r2SCAN run on ordered ScSe0.2S0.8 in Immm finished: visible light transmittance of a 10 nm film = 77 %, width of the photon-energy range with hyperbolic dispersion = 0.00 eV, ⟨ε2^inter⟩ (800–2500 nm) = 5.2